First-principles data

formula & space group & functional & result \\
\hline
Cr4O7 & P-1 & r2SCAN+U & energy above hull 15 meV/atom; states at Fermi level 0.25 per eV per atom; unenhanced Sommerfeld coefficient 6.4 mJ/(mol K²); density 4.96 g/cm³ \\
Mg8RhIr2 & Immm & r2SCAN & energy above hull 40 meV/atom; cohesive energy 3.37 eV/atom; states at Fermi level 0.38 per eV per atom; unenhanced Sommerfeld coefficient 9.9 mJ/(mol K²); density 5.88 g/cm³; formation energy with spin-orbit coupling -0.318 eV/atom \\
tetragonal La$_2$MgCo$_2$ & P4/mbm & r2SCAN & energy above hull 129 meV/atom; cohesive energy 3.76 eV/atom; states at Fermi level 0.59 per eV per atom; unenhanced Sommerfeld coefficient 6.95 mJ/(mol K²); density 5.82 g/cm³ \\
tetragonal HfCrSi & P4/nmm & r2SCAN & energy above hull 0.0 meV/atom; cohesive energy 5.45 eV/atom; states at Fermi level 0.40 per eV per atom; unenhanced Sommerfeld coefficient 2.85 mJ/(mol K²); density 8.93 g/cm³; formation energy with spin-orbit coupling -0.610 eV/atom \\
NaPu5Cl12 & C2/m & r2SCAN+rVV10 & energy above hull 75 meV/atom; cohesive energy 4.28 eV/atom; states at Fermi level 0.71 per eV per atom; unenhanced Sommerfeld coefficient 30.1 mJ/(mol K²); density 5.90 g/cm³; formation energy with spin-orbit coupling -2.237 eV/atom \\
YMg4Pt5 & P4/mmm & r2SCAN & energy above hull 62 meV/atom; cohesive energy 4.87 eV/atom; states at Fermi level 0.26 per eV per atom; unenhanced Sommerfeld coefficient 6.1 mJ/(mol K²); density 11.51 g/cm³; formation energy with spin-orbit coupling -0.896 eV/atom \\
orthorhombic Ru$_3$RhGa$_4$ & Pmmm & r2SCAN & energy above hull 3 meV/atom; cohesive energy 4.91 eV/atom; states at Fermi level 0.73 per eV per atom; unenhanced Sommerfeld coefficient 13.68 mJ/(mol K²); density 10.56 g/cm³ \\
LaY3Mg & C2/m & r2SCAN & energy above hull 31 meV/atom; cohesive energy 3.62 eV/atom; states at Fermi level 0.85 per eV per atom; unenhanced Sommerfeld coefficient 10.05 mJ/(mol K²); density 4.39 g/cm³ \\
orthorhombic V$_{12}$CuGa$_3$ & Pmmm & r2SCAN & energy above hull 36 meV/atom; cohesive energy 4.45 eV/atom; states at Fermi level 0.98 per eV per atom; unenhanced Sommerfeld coefficient 37.1 mJ/(mol K²); density 6.73 g/cm³ \\
orthorhombic CaYMn$_2$O$_6$ & Pmn2$_1$ & r2SCAN+U & energy above hull 0.0 meV/atom; states at Fermi level 0.14 per eV per atom; unenhanced Sommerfeld coefficient 3.4 mJ/(mol K²); density 5.15 g/cm³ \\
orthorhombic BaRuSi & Cmcm & r2SCAN+rVV10 & energy above hull 8 meV/atom; cohesive energy 5.18 eV/atom; states at Fermi level 0.58 per eV per atom; unenhanced Sommerfeld coefficient 4.08 mJ/(mol K²); density 5.09 g/cm³ \\
tetragonal Ba$_2$Pt$_3$AgIn$_4$ & P$\bar{4}$m2 & r2SCAN & energy above hull 19 meV/atom; cohesive energy 4.05 eV/atom; states at Fermi level 0.53 per eV per atom; unenhanced Sommerfeld coefficient 12.5 mJ/(mol K²); density 9.47 g/cm³; formation energy with spin-orbit coupling -0.674 eV/atom \\
orthorhombic Sr$_6$PtAu$_2$ & Pnnm & r2SCAN & energy above hull 12 meV/atom; cohesive energy 3.22 eV/atom; states at Fermi level 0.36 per eV per atom; unenhanced Sommerfeld coefficient 7.74 mJ/(mol K²); density 5.05 g/cm³; formation energy with spin-orbit coupling -0.609 eV/atom \\
tetragonal Ba$_2$Pd$_3$Ga$_4$Sn & P$\bar{4}$m2 & r2SCAN & energy above hull 74 meV/atom; cohesive energy 3.74 eV/atom; states at Fermi level 0.55 per eV per atom; unenhanced Sommerfeld coefficient 13.0 mJ/(mol K²); density 7.40 g/cm³; formation energy with spin-orbit coupling -0.634 eV/atom \\
hexagonal YCo$_3$Al$_2$ & P6/mmm & r2SCAN & energy above hull 89 meV/atom; cohesive energy 4.56 eV/atom; states at Fermi level 0.67 per eV per atom; unenhanced Sommerfeld coefficient 9.54 mJ/(mol K²); density 6.00 g/cm³ \\
tetragonal La$_2$Ni$_4$AgAs$_3$ & P$\bar{4}$m2 & r2SCAN & energy above hull 78 meV/atom; cohesive energy 4.55 eV/atom; states at Fermi level 0.47 per eV per atom; unenhanced Sommerfeld coefficient 11.2 mJ/(mol K²); density 8.13 g/cm³ \\